First-principles data

Pd2CoTe4 (C2/m, No. 12) was studied in DFT (r2SCAN), where its Co-site V_zz equals -4.05 ×10²¹ V/m², its η of the EFG at Co equals 0.31, its abs(C_Q) for Co equals 41.1 MHz, its highest nuclear quadrupole resonance frequency of cobalt equals 8.73 MHz, its Pd-site V_zz equals 0.60 ×10²¹ V/m² and its η of the EFG at Pd equals 0.89.